With hybrid DFT (HSE06), we obtain for tetragonal SnMgCu2S4 in No. 111 a net magnetic moment of 0.00 μB/formula unit. With DFT (r2SCAN), we obtain for monoclinic Co3Cd2O8 in No. 12 a magnetic moment of 0.00 μB/formula unit.